Simulation summary

With r2SCAN meta-GGA, we obtain for Sn₃Te in P4/mmm a volume of the conventional unit cell (Z = 1) of 120.1 Å³.

Calculations on TiO₂ in Pnma with GFN1-xTB (tight binding) (remark: doubtful: it relaxed to a cell whose proportions differ from the given one's by over 8%) yield a conventional cell volume (12 atoms) of 178.0 Å³ and a volume per atom of 14.84 Å³.

With DFT-LDA, we obtain for BaAs₂Te₄ in R3̄m a unit cell volume (hexagonal axes, Z = 3) of 634.3 Å³ and a volume per atom of 30.20 Å³.

With r2SCAN meta-GGA, we obtain for Ni7Rh2Cu in P-1 a unit-cell volume of 114.1 Å³ and a number of formula units Z of 1.

Calculations on KNCO in R3m with DFT-LDA yield a conventional cell volume (hexagonal axes, 12 atoms) of 213.8 Å³.

Calculations on BiAlS₃ in P2₁/m with DFT (PBEsol) yield a cell volume (Z = 2) of 229.5 Å³.

With PET-OMat-S (machine-learned potential), we obtain for MoNbSi2 in R-3m a unit cell volume (hexagonal axes) of 196.4 Å³ and a number of atoms in the cell of 12.

Calculations on GeSi in Iba2 with r2SCAN meta-GGA yield a unit cell volume of 313.5 Å³ and a number of atoms in the cell of 16.

Calculations on Ga₄GeS₄ in Pa3̄ with r2SCAN+rVV10 yield a cell volume of 1498 Å³, a number of formula units Z of 8 and a volume per atom of 20.80 Å³.

Calculations on Y₅Sb₄ in I4/m with r2SCAN meta-GGA yield a cell volume V of 574.2 Å³ and a number of formula units Z of 2.

Calculations on stannite Cu2CdSnS4 in I-42m with r2SCAN+D3(BJ)+SOC yield a cell volume V (16 atoms) of 333.3 Å³.

Calculations on K₂Ti₂O₅ in C2/m with r2SCAN-L yield a unit-cell volume (Z = 2) of 280.4 Å³.

Calculations on PtPdNi4 in F-43m with DFT (PBEsol) yield a unit cell volume of 285.9 Å³ and a number of formula units Z of 4.

Calculations on Co2PtNiAl2 in P4mm with PET-OMat-S (machine-learned potential) yield a volume of the conventional unit cell of 73.53 Å³ and a number of formula units Z of 1.

With BLYP, we obtain for TiNb2 in Fd-3m a unit cell volume of 468.7 Å³ and a number of formula units Z of 8.

With SevenNet-0 (machine-learned potential), we obtain for LaYSc₂O₆ in Cm a unit cell volume of 271.6 Å³ and a number of atoms in the cell of 20.

Calculations on BeAs in I4̄m2 with r2SCAN meta-GGA yield a conventional cell volume (Z = 2) of 65.32 Å³.

With r2SCANh, we obtain for Ag24As7PS32 in Cm a unit cell volume (Z = 2) of 2883 Å³.

With PET-OMat-S+D3(BJ) (machine-learned potential), we obtain for Hg₂SeTe in I4̄2d a unit cell volume of 516.2 Å³ and a number of atoms in the cell of 16.

Calculations on Na₂AgP in Cmcm with r2SCAN meta-GGA yield a cell volume V of 343.4 Å³, a number of atoms in the cell of 16 and a volume per atom of 21.46 Å³.

With PBE+D3(BJ), we obtain for CsP₄F₁₃ in I4̄ a unit cell volume (36 atoms) of 638.6 Å³.

With r2SCAN meta-GGA, we obtain for ScW₂Mo in P4/nmm a unit cell volume of 285.6 Å³, a number of atoms in the cell of 16 and a volume per atom of 17.85 Å³.

With DFT (PBE), we obtain for Cd₂SbI in R3̄m a unit-cell volume (hexagonal axes) of 371.9 Å³, a number of formula units Z of 3 and a volume per atom of 30.99 Å³.

Calculations on PtInS in Pmn2₁ with r2SCAN meta-GGA yield a volume of the unit cell of 360.9 Å³, a number of formula units Z of 6 and a volume per atom of 20.05 Å³.